Computed values

* monoclinic SnPbCd2SeTe3 (Pm, No. 6): LDA cell volume 257.5 Å³, number of atoms in the cell 8